r²SCAN gives Ca2Pt3 in R-3m a unit cell volume (hexagonal axes, Z = 3) of 315.0 Å³.

r2SCAN+rVV10 predicts that Mg3Sn4GeO8 in Pm has a unit cell volume (Z = 1) of 252.4 Å³.

SevenNet-l3i5 (machine-learned potential) gives Al3InSi2O10 in Pnn2 a unit cell volume (32 atoms) of 382.3 Å³.

HSEsol gives Ba3In2As4 in Pnnm a unit cell volume (Z = 2) of 570.2 Å³.

r²SCAN predicts that Zr2CuHg in P4/mmm has a unit cell volume (Z = 1) of 76.78 Å³.

HSE predicts that LiBi4Nb3O14 in C2/c has a unit cell volume of 1197 Å³, a number of atoms in the cell of 88 and a volume per atom of 13.61 Å³.

PET-OMAD-S (machine-learned potential) gives AuGaO2 in P6_3/mmc a unit cell volume of 95.59 Å³ and a number of atoms in the cell of 8.

AM05 predicts that PdZn3 in Cmcm has a cell volume (Z = 4) of 220.6 Å³.